Compound  Space group  System  Functional  Remark  Result
α-INTi  -  for T = 300 K  r2SCAN+rVV10  -  lattice thermal conductivity κL 9.7 W m⁻¹ K⁻¹; phonon thermal conductivity of the isotopically pure crystal 9.8 W m⁻¹ K⁻¹; lattice thermal conductivity of a polycrystal with 100 nm grains 6.5 W m⁻¹ K⁻¹; phononic thermal diffusivity 5.9 mm²/s; ρc_v 1.64 MJ/(m³ K); heat-capacity-weighted anharmonic phonon linewidth as a percentage of frequency 2.0
Ga2InLaPt  P4/nmm, No. 129  -  DFT-r2SCAN  -  ρλ along the worst axis 46.2 ×10⁻¹⁶ Ω m²
BaGa2I6  R3, No. 146  -  r2SCAN+rVV10  -  mean Bader effective charge QB of Ba 1.52 e; mean Bader effective charge QB of Ga 0.73 e; mean Bader effective charge QB of I -0.50 e
GaHf4InP2  P-6m2, No. 187  -  DFT-r2SCAN  metallic, and in good metals electrons carry most of the heat  B/G ratio 1.83; compressional wave velocity 4.54 km/s; S-wave velocity VS 2.55 km/s; average speed of sound 2.84 km/s; TD 313 K; minimum lattice thermal conductivity 0.73 W m⁻¹ K⁻¹
FeGe2O7Sm  P21/c, No. 14  -  r2SCAN+U  4f levels left out  energy above the convex hull 3 meV atom⁻¹; D_calc 5.64 g/cm³; total magnetization excluding 4f moments 0.00 μB per formula unit
CCeMo2Si2  P4/mmm, No. 123  -  DFT-r2SCAN  -  D_calc 6.97 g/cm³
AsBi2Zr3  Cmcm, No. 63  -  PET-OMAD-S (machine-learned potential)  -  minimum optical phonon frequency ω_min at the Γ point (imaginary modes negative) 38.14 cm⁻¹
InPt5Sb  P4/mmm, No. 123  -  DFT-r2SCAN  -  plasma frequency ωp 2.89 eV; √⟨v_F²⟩ 5.60 ×10⁵ m/s; ρ·λ 35.5 ×10⁻¹⁶ Ω m²; minimum unscreened plasma frequency 2.69 eV; maximum plasma frequency 3.25 eV; product of resistivity and electron mean free path along the most favourable axis 32.3 ×10⁻¹⁶ Ω m²